First-principles data

formula & symmetry & theory & result \\
\hline
tetragonal La1 Na1 Se4 & #125 & r2SCAN+rVV10 shifted to the HSE06 gap & calculated absorption onset energy minus bandgap 0.85 eV; lowest photon energy with direct absorption coefficient α$_{dir}$ ≥ 10 μm⁻¹ 2.72 eV; direct absorption coefficient at 589 nm 0.00 per μm; photovoltaic efficiency limit of a 0.5 μm film from direct optical transitions 9.4 % \\
orthorhombic Bi2 O5 Zn1 & #61 & r2SCAN shifted to the HSE06 gap & calculated absorption onset energy minus bandgap 0.43 eV; lowest photon energy with direct absorption coefficient α$_{dir}$ ≥ 10 μm⁻¹ 2.53 eV; direct absorption coefficient at 589 nm 2.1 per μm; photovoltaic efficiency limit of a 0.5 μm film from direct optical transitions 19.8 % \\
orthorhombic F6 H1 Hg1 Na2 & #58 & r2SCAN shifted to the HSE06 gap & calculated absorption onset energy minus bandgap 1.19 eV; lowest photon energy with direct absorption coefficient α$_{dir}$ ≥ 10 μm⁻¹ 3.75 eV; direct absorption coefficient at 589 nm 0.00 per μm; photovoltaic efficiency limit of a 0.5 μm film from direct optical transitions 1.0 % \\
monoclinic Mg1 O8 V3 & #8 & r2SCAN+U shifted to the HSE06 gap & calculated absorption onset energy minus bandgap 0.14 eV; lowest photon energy with direct absorption coefficient α$_{dir}$ ≥ 10 μm⁻¹ 1.97 eV; photovoltaic efficiency limit of a 0.5 μm film from direct optical transitions 21.9 % \\
C10H8O4 & P-1 & r2SCAN+rVV10 shifted to the HSE06 gap & calculated absorption onset energy minus bandgap 0.31 eV; lowest photon energy with direct absorption coefficient α$_{dir}$ ≥ 10 μm⁻¹ 3.32 eV; direct absorption coefficient at 589 nm 0.00 per μm; photovoltaic efficiency limit of a 0.5 μm film from direct optical transitions 4.4 % \\
monoclinic Na2 Np1 Pb3 S6 & #12 & r2SCAN+rVV10 shifted to the HSE06 gap & calculated absorption onset energy minus bandgap 0.21 eV; lowest photon energy with direct absorption coefficient α$_{dir}$ ≥ 10 μm⁻¹ 3.12 eV; direct absorption coefficient at 589 nm 0.00 per μm; photovoltaic efficiency limit of a 0.5 μm film from direct optical transitions 14.7 % \\
rhombohedral K3 Np1 Rh3 S8 & #166 & r2SCAN shifted to the HSE06 gap & calculated absorption onset energy minus bandgap 0.24 eV; lowest photon energy with direct absorption coefficient α$_{dir}$ ≥ 10 μm⁻¹ 2.80 eV; direct absorption coefficient at 589 nm 0.22 per μm; photovoltaic efficiency limit of a 0.5 μm film from direct optical transitions 15.5 % \\
orthorhombic Cd2 O4 Pd1 & #55 & r2SCAN shifted to the HSE06 gap & calculated absorption onset energy minus bandgap 0.74 eV; lowest photon energy with direct absorption coefficient α$_{dir}$ ≥ 10 μm⁻¹ 3.11 eV; direct absorption coefficient at 589 nm 0.00 per μm; photovoltaic efficiency limit of a 0.5 μm film from direct optical transitions 6.2 % \\
monoclinic PbCPH$_6$Br$_3$ & #6 & r2SCAN+rVV10 shifted to the HSE06 gap & calculated absorption onset energy minus bandgap 0.10 eV; lowest photon energy with direct absorption coefficient α$_{dir}$ ≥ 10 μm⁻¹ 3.21 eV; direct absorption coefficient at 589 nm 0.00 per μm; photovoltaic efficiency limit of a 0.5 μm film from direct optical transitions 11.4 % \\
K3CrO4 & Fmm2 & r2SCAN+U shifted to the HSE06 gap & calculated absorption onset energy minus bandgap 1.59 eV; lowest photon energy with direct absorption coefficient α$_{dir}$ ≥ 10 μm⁻¹ 4.15 eV; direct absorption coefficient at 589 nm 0.00 per μm; photovoltaic efficiency limit of a 0.5 μm film from direct optical transitions 0.1 % \\
CaRh3O6 & P21/m & r2SCAN shifted to the HSE06 gap & calculated absorption onset energy minus bandgap 0.09 eV; lowest photon energy with direct absorption coefficient α$_{dir}$ ≥ 10 μm⁻¹ 1.42 eV; direct absorption coefficient at 589 nm 5.9 per μm; photovoltaic efficiency limit of a 0.5 μm film from direct optical transitions 30.5 % \\
orthorhombic I1 Pa1 S2 & #59 & r2SCAN shifted to the HSE06 gap with spin–orbit coupling & calculated absorption onset energy minus bandgap 0.42 eV; lowest photon energy with direct absorption coefficient α$_{dir}$ ≥ 10 μm⁻¹ 2.14 eV; direct absorption coefficient at 589 nm 9.4 per μm; photovoltaic efficiency limit of a 0.5 μm film from direct optical transitions 24.3 % \\